{"compound": "PbAs2O6", "space_group": "P-31m", "system": "interstitial Pb, in the growth that favours it most", "method": "r2SCAN with HSE06 band edges", "remark": "further charges may be stable", "formation energy (charge +3, Fermi level at VBM) [eV]": 0.68, "formation energy (charge +2, Fermi level at VBM) [eV]": 0.12, "formation energy (charge +1, Fermi level at VBM) [eV]": 3.07, "formation energy (charge 0, Fermi level at VBM) [eV]": 6.34}
{"compound": "Sr2NCl", "space_group": "R-3m", "system": "electrons", "method": "HSE06 + SOC", "900 K Seebeck coefficient when doped to 1e+18 carriers per cubic centimeter [uV/K]": -675, "900 K Seebeck coefficient when doped to 1e+19 carriers per cubic centimeter [uV/K]": -477, "900 K Seebeck coefficient when doped to 1e+20 carriers per cubic centimeter [uV/K]": -283, "900 K Seebeck coefficient when doped to 1e+21 carriers per cubic centimeter [uV/K]": -115}
{"compound": "Cu(IO3)2·2H2O", "space_group": "P21/c", "method": "r2SCAN+rVV10 shifted to the HSE06 gap", "long-wavelength refractive index": 1.85, "electronic dielectric constant": 3.42, "refractive index n (λ = 589 nm)": 1.88, "birefringence Δn at long wavelengths": 0.190, "double refraction for 589 nm light": 0.205, "ν_d": 38}
{"compound": "AlCsP2Se7", "space_group": "C2", "method": "r2SCAN+rVV10", "atomic volume [Å^3/atom]": 28.7}